Cu4TiS4 (I-42m) by HSE -> total magnetic moment per formula unit 0.00 μB
LiLaO2 (I41/amd, No. 141) by r²SCAN -> total magnetic moment per formula unit 0.00 μB
IrO2F2 (Fdd2, No. 43) by r²SCAN (remark: the magnetic order is undecided) -> total magnetic moment per formula unit 0.00 μB
FePtSe4 (C2/m, No. 12) by r2SCAN+rVV10 -> total magnetic moment per formula unit 0.00 μB
Co2AlGe (P4/mmm, No. 123) by r²SCAN -> total magnetic moment per formula unit 1.34 μB
Ni2RuGe (Fm-3m, No. 225) by GGA-PBE (remark: doubtful) -> total magnetic moment per formula unit 0.37 μB
Fe3Li (Pm-3m, No. 221) by GGA-PBEsol (remark: another spin order may be lower) -> total magnetic moment per formula unit 5.69 μB
manganese pyrovanadate (C2/m, No. 12) by r2SCANh -> total magnetic moment per formula unit 10.00 μB
yttrium orthoferrite (R3c, No. 161) by GGA-PBE -> total magnetic moment per formula unit 0.00 μB
SrCoNO2 (P4/mmm) by LDA -> total magnetic moment per formula unit 0.37 μB
Pr4N2F (R-3m) by GGA-PBEsol (remark: 4f moments left out; the magnetic order is undecided) -> total magnetic moment per formula unit 0.59 μB
ZrTiZn4 (F-43m, No. 216) by BLYP -> total magnetic moment per formula unit 1.95 μB
Bi2Te3 (C2/m) by r2SCAN+rVV10 -> total magnetic moment per formula unit 0.00 μB
Ra3(PO4)2 (R-3m, No. 166) by r²SCAN -> total magnetic moment per formula unit 0.00 μB
LiHf2Rh3 (P-3m1, No. 164) by GGA-PBEsol -> total magnetic moment per formula unit 0.00 μB
Li3Ga (Pmma, No. 51) by r²SCAN -> total magnetic moment per formula unit 0.00 μB
GeMo2SnTe6 (R3, No. 146) by r²SCAN (remark: another spin order may be lower) -> total magnetic moment per formula unit 4.42 μB
GeV2S4Se2 (P-3m1, No. 164) by rVV10 (remark: another spin order may be lower) -> total magnetic moment per formula unit 1.87 μB
Ba2Y9P8 (R-3m, No. 166) by r2SCAN+rVV10 (remark: the magnetic order is undecided) -> total magnetic moment per formula unit 0.60 μB
lithium cyanide (Pnma, No. 62) by r²SCAN -> total magnetic moment per formula unit 0.00 μB
Au2GeP2 (C2/m, No. 12) by r²SCAN -> total magnetic moment per formula unit 0.00 μB
lithium manganese silicate (I-42m, No. 121) by r²SCAN -> total magnetic moment per formula unit 0.00 μB
SnVO4 (I41md) by r2SCAN+U -> total magnetic moment per formula unit 0.00 μB
MnPt5 (C2/m, No. 12) by HSE (remark: not the ground state) -> total magnetic moment per formula unit 6.24 μB